Calculated properties

PBEsol gives CuAg2AsS4 (C2, no. 5) a unit cell volume (16 atoms) of 325.6 Å³.